Sn3Se2I2 (space group C2/m); r²SCAN+rVV10; electron effective mass along b: 0.20 m_0; me* at 10° from the (100) plane normal: 0.39 m_0; effective electron mass at 10° to the c direction: 0.82 m_0
Hf9W4Se (space group P6_3/mmc); r2SCAN; density of states at the Fermi level: 0.73 per eV per atom
NaSrCmWO6 (space group F-43m); HSE06; calculated minimum direct band gap: 4.22 eV; calculated band gap in the presence of spin-orbit coupling: 3.94 eV
InAl6N7 (space group R3m), under uniaxial strain of -0.5% in the [0001] direction; SevenNet-0+D3(BJ) (machine-learned potential); volume: 11.1 Å^3/atom
amorphous Fe68Nb16Si16; r2SCAN (remark: a learned potential made the glass; some cells are partly ordered; this method failed its lab check); κ_lat at room temperature: 0.80 W/m-K
chalcopyrite BeGeP2; r2SCAN (remark: signs depend on the cell's orientation); r63: -1.09 pm/V; r41: -1.00 pm/V
α-silver antimony sulfide (space group C2/c), antimony antisite on the silver site (SbAg), crystallographic site 4e, x/a = 0, y/b = 0.49, z/c = 0.25; r²SCAN with HSE06 band edges; zero-phonon line energy E_ZPL for capture of an electron by the defect with charge +1: 1.16 eV; Franck-Condon shift dFC for capture of an electron by a center of charge +1: 0.81 eV; average phonon energy ⟨ħω⟩ for electron trapping at a defect of charge +1: 10 meV; lower bound on the HR factor for electron capture at charge +1: 82.4; classical energy barrier to non-radiative electron capture by the defect in charge state +1: 0.04 eV
C6H3O4N2Cl (space group C2/c); r²SCAN+rVV10; volume: 11.3 Å^3/atom